Computed values

## Nb2Ag in P4/nmm
HSEsol results
unit-cell volume (Z = 2): 103.6 Å³